Calculated properties

| Compound | Space group | Theory | Result |
|---|---|---|---|
| SnSiO4 | P4122, tetragonal | PBEsol | unit cell volume 531.3 Å³; number of formula units Z 4; volume per atom 22.14 Å³ |
| ScBe4P4 | P-3m1, trigonal | r2SCAN | unit cell volume (Z = 1) 132.6 Å³ |
| fcc Ti | - | LDA | unit cell volume 64.13 Å³; number of atoms in the cell 4; volume per atom 16.03 Å³ |
| MnPt7N16 | R-3, rhombohedral | r2SCAN | unit cell volume (hexagonal axes) 666.7 Å³; number of atoms in the cell 72 |
| Cu4Ge | I4/m, tetragonal | r²SCAN+SOC | unit cell volume (10 atoms) 121.5 Å³ |
| Co2PtCu4Al3 | P3m1, trigonal | r2SCAN | unit cell volume (10 atoms) 142.9 Å³ |
| In3Te4Se | R-3m, rhombohedral | r²SCAN+rVV10 | unit cell volume (hexagonal axes, 24 atoms) 702.2 Å³ |
| ordered Al0.25Ga0.75O | C2, monoclinic | r2SCAN | unit cell volume (16 atoms) 211.4 Å³ |
| LiCaVO4 | Cmcm, orthorhombic | PBE+U | unit cell volume (Z = 4) 370.4 Å³ |
| Pb3S2Se | Immm | HSE06 | unit cell volume (Z = 2) 330.1 Å³ |
| Cu6InAuS4 | R-3 | PET-OMAD-S (machine-learned potential) | unit cell volume (hexagonal axes) 559.0 Å³; number of formula units Z 3 |
| CoGa3 | P42/mnm | PBEsol | unit cell volume (16 atoms) 244.5 Å³; volume per atom 15.28 Å³ |
| Mg2Hg2ZnSe5 | R3m, rhombohedral | PBEsol | unit cell volume (hexagonal axes) 792.4 Å³; number of formula units Z 3 |
| SrAgSeF | P4/nmm, tetragonal | PBEsol | unit cell volume (Z = 2) 157.2 Å³ |
| La2CuSbS5 | Pnma, orthorhombic | r²SCAN+rVV10 | unit cell volume (36 atoms) 791.3 Å³ |
| Rb2AgAuTe2 | P-6m2 | LAK | unit cell volume (6 atoms) 214.7 Å³; volume per atom 35.79 Å³ |